DFT results

When PrNi2Si2 (space group I4/mmm) is calculated with r²SCAN, the energy above the hull (EAH) is 0.0 meV atom⁻¹, the total DOS at the Fermi energy is 0.62 per eV per atom, the band value of the electronic specific heat coefficient is 7.30 mJ/(mol K²) and the density is 6.59 g/cc.